First-principles data

When triclinic FeSb2F8 (space group P-1) is calculated with r2SCAN+U+rVV10, the vibrational entropy at 50 K is 34 J/(mol K), the vibrational entropy at 100 K is 100 J/(mol K), the vibrational entropy at 200 K is 220 J/(mol K), the vibrational entropy at 298 K is 310 J/(mol K), the vibrational entropy at 600 K is 487 J/(mol K) and the vibrational entropy at 1000 K is 625 J/(mol K).
When sulvanite-type Cu3TaS4 (space group P-43m) is calculated with r2SCAN meta-GGA, the vibrational entropy at 50 K is 29.6 J/(mol K), the vibrational entropy at 100 K is 84.8 J/(mol K), the vibrational entropy at 200 K is 180.0 J/(mol K), the vibrational entropy at 298 K is 248.8 J/(mol K), the vibrational entropy at 600 K is 380.8 J/(mol K) and the vibrational entropy at 1000 K is 481.6 J/(mol K).
We ran r2SCAN meta-GGA on Nb6Al7 (space group R-3m) and found that its E above hull is 25 meV/atom, its cohesive energy per atom is 5.29 eV/atom, its N(E_F) is 0.66 per eV per atom, its unrenormalized Sommerfeld coefficient γ_0 is 20.2 mJ/(mol K²) and its crystal density is 5.86 g/cm3.
When hexagonal BaCuAs (space group P63/mmc) is calculated with r2SCAN+rVV10, the E above hull is 0.0 meV/atom, the cohesive energy per atom is 4.05 eV/atom, the N(E_F) is 0.07 per eV per atom, the unrenormalized Sommerfeld coefficient γ_0 is 0.48 mJ/(mol K²) and the crystal density is 6.18 g/cm3.